Calculated properties

| Compound | Space group | Case | lab value | Functional | Remark | Calculated electronic band gap [eV] |
|---|---|---|---|---|---|---|
| Ta4Ir5 | I4/mmm, No. 139 | - | - | r²SCAN | - | 0.0 |
| beta-tin selenide | - | -1.5% (001) biaxial strain | unstrained SnSe (phase not stated): band gap 0.9 eV (indirect, bulk) | AK13 | - | 0.6 |
| Dy2MnPdO6 | P2_1/c, No. 14 | - | - | r2SCANh | 4f levels left out | 2.0 |
| Mg4SSe2Te | Fmm2 | - | - | DD-r2SCANH | - | 4.2 |
| NH4YbP2O7 | P2_1/c, No. 14 | - | - | HSE | - | 5.0 |
| Y2Zr3O9 | P-1, No. 2 | - | - | HSE | - | 5.3 |
| PtNi5Si6 | Pmm2 | - | - | GGA-PBEsol | - | 0.0 |
| Sr6Bi2AsSe | P21/c | - | - | HSE | - | 0.0 |